First-principles data

PBEsol run on FeMo4CoAl6 (space group Amm2) finished: ρ_calc = 6.484 g/cm³, mean distance to the closest neighbouring atom = 2.525 angstrom, unit-cell edge length a = 6.285 angstrom, cell parameter along the b axis = 4.184 angstrom, c-axis length = 12.87 angstrom, avg. 1NN shell distance (Mo site) = 2.786 angstrom
r2SCAN+rVV10 run on non-crystalline Al0.73Hf0.2Y0.07O1.6 (remark: a learned potential made the glass) finished: density d = 4.87 g/cm³
r2SCAN run on Cu3MoO6 (space group P-1) finished: ρ_calc = 5.42 g/cm³, decomposition energy (negative if stable) = 36 meV/atom
r2SCAN+rVV10 run on BiGeO5Sn (space group P1) finished: ρ_calc = 7.96 g/cm³, decomposition energy (negative if stable) = 66 meV/atom, cohesion energy = 4.72 eV per atom
r2SCAN+rVV10 run on non-crystalline hafnium aluminum silicon oxynitride (Hf0.69Al0.26Si0.05O1.138N0.488) (remark: a learned potential made the glass) finished: volumetric mass density = 8.136 g/cm³, Young modulus = 153.173 GPa, mean cation coordination number = 5.554, mean nearest-neighbour bond distance = 2.052 angstrom, ΔE_form = -2.934 eV per atom
r2SCAN run on O12Ru2ScSr6 (space group C2/m) finished: ρ_calc = 5.42 g/cm³
r2SCAN run on Cd4In2Li5S12V (space group P-4) finished: ρ_calc = 3.47 g/cm³, decomposition energy (negative if stable) = 31 meV/atom, cohesion energy = 3.41 eV per atom
r2SCAN run on Cu2In2NiPd3 (space group Fmmm) finished: ρ_calc = 10.36 g/cm³, decomposition energy (negative if stable) = 58 meV/atom, cohesion energy = 4.00 eV per atom, total density of states (TDOS) at EF = 0.23 per eV per atom
r2SCAN run on CoIr16Si15 (space group Cm) finished: ρ_calc = 13.22 g/cm³, decomposition energy (negative if stable) = 49 meV/atom, cohesion energy = 6.55 eV per atom, total density of states (TDOS) at EF = 0.23 per eV per atom
r2SCAN+rVV10 run on Mo2Re2S8Zn (space group Imm2) finished: ρ_calc = 6.57 g/cm³, decomposition energy (negative if stable) = -6 meV/atom, cohesion energy = 5.03 eV per atom
r2SCAN+D3(BJ) run on HfPtSe8Zr2 (space group C2/m) finished: ρ_calc = 6.708 g/cm³, mean distance to the closest neighbouring atom = 2.603 angstrom, unit-cell edge length a = 12.33 angstrom, cell parameter along the b axis = 7.434 angstrom, c-axis length = 14.23 angstrom, conventional unit-cell parameter β = 115.6 degrees
HSE06 run on HO2PbV (space group P4/mmm) finished: ρ_calc = 8.296 g/cm³, mean distance to the closest neighbouring atom = 2.079 angstrom, unit-cell edge length a = 3.956 angstrom, c-axis length = 3.724 angstrom, average Pb-site bond length (12 nearest neighbors) = 2.743 angstrom
r2SCAN run on Co7Ti (space group Fm-3m) finished: ρ_calc = 8.44 g/cm³, cohesion energy = 4.77 eV per atom, total density of states (TDOS) at EF = 0.49 per eV per atom
r2SCAN+rVV10 run on non-crystalline Si0.59Al0.35Y0.06O1.8 (remark: a learned potential made the glass) finished: volumetric mass density = 2.634 g/cm³, Young modulus = 78.5 GPa, mean cation coordination number = 4.24, mean nearest-neighbour bond distance = 1.744 angstrom, ΔE_form = -3.06 eV per atom
r2SCAN+U run on Fe3MoO6 (space group Pna2_1) finished: ρ_calc = 5.34 g/cm³, decomposition energy (negative if stable) = 46 meV/atom
r2SCAN run on MoNW (space group P4/nmm) finished: ρ_calc = 13.56 g/cm³, cohesion energy = 6.41 eV per atom, total density of states (TDOS) at EF = 0.43 per eV per atom
r2SCAN run on Ag2GeHgS2Se2 (space group P2_1), no spin finished: ρ_calc = 5.95 g/cm³, cohesion energy = 2.89 eV per atom
r2SCAN+rVV10 run on non-crystalline zinc tin oxide (Sn/(Zn+Sn) = 0.46) (remark: a learned potential made the glass) finished: volumetric mass density = 6.243 g/cm³, Young modulus = 114.874 GPa, mean cation coordination number = 5.163, mean nearest-neighbour bond distance = 2.045 angstrom, ΔE_form = -1.675 eV per atom
r2SCAN+rVV10 run on BBi (space group Im-3) finished: ρ_calc = 8.34 g/cm³, decomposition energy (negative if stable) = 303 meV/atom, cohesion energy = 4.12 eV per atom, total density of states (TDOS) at EF = 0.32 per eV per atom
r2SCAN+rVV10 run on PtO2(NO2)(NO3) (space group P21/m) finished: ρ_calc = 4.70 g/cm³, decomposition energy (negative if stable) = 55 meV/atom, cohesion energy = 3.86 eV per atom
r2SCAN run on GaIn2NiO6 (space group P-6m2) finished: ρ_calc = 6.68 g/cm³, cohesion energy = 4.60 eV per atom
r2SCAN run on CoFe2Si (space group Pmmm) finished: ρ_calc = 7.52 g/cm³
r2SCAN+rVV10 run on amorphous Al80Hf20 oxide (remark: a learned potential made the glass) finished: volumetric mass density = 4.732 g/cm³, Young modulus = 152.853 GPa, mean cation coordination number = 4.938, mean nearest-neighbour bond distance = 1.880 angstrom, ΔE_form = -3.333 eV per atom
r2SCAN+rVV10 run on TlSbSe2 (space group Fd-3m) finished: ρ_calc = 7.21 g/cm³, decomposition energy (negative if stable) = 21 meV/atom, cohesion energy = 3.01 eV per atom, total density of states (TDOS) at EF = 0.02 per eV per atom
r2SCAN+U run on CuMg15Ni16O32 (space group I4/mmm) finished: ρ_calc = 5.31 g/cm³, decomposition energy (negative if stable) = 11 meV/atom
r2SCAN run on Ga2GeMn2 (space group C2/m) finished: ρ_calc = 6.79 g/cm³, decomposition energy (negative if stable) = 96 meV/atom, cohesion energy = 3.29 eV per atom, total density of states (TDOS) at EF = 0.34 per eV per atom
r2SCAN+rVV10 run on AlBr6Sc (space group C2) finished: ρ_calc = 4.00 g/cm³, cohesion energy = 3.69 eV per atom
r2SCAN run on Nb4ReSi9Zn (space group C2) finished: ρ_calc = 6.78 g/cm³, decomposition energy (negative if stable) = 65 meV/atom, cohesion energy = 5.54 eV per atom, total density of states (TDOS) at EF = 0.36 per eV per atom
r2SCAN+rVV10 run on non-crystalline Se0.88As0.12 (remark: a learned potential made the glass) finished: density d = 4.25 g/cm³
r2SCAN+rVV10 run on AgK5O2Se (space group P4/mmm) finished: ρ_calc = 2.75 g/cm³, decomposition energy (negative if stable) = -10 meV/atom, cohesion energy = 2.97 eV per atom
r2SCAN run on Cu2PSe3 (space group Imm2) finished: ρ_calc = 5.32 g/cm³, decomposition energy (negative if stable) = 46 meV/atom, cohesion energy = 3.28 eV per atom, total density of states (TDOS) at EF = 0.26 per eV per atom
r2SCAN run on Au2Na6Zn (space group R-3m) finished: ρ_calc = 4.43 g/cm³, decomposition energy (negative if stable) = 16 meV/atom, cohesion energy = 1.83 eV per atom, total density of states (TDOS) at EF = 0.22 per eV per atom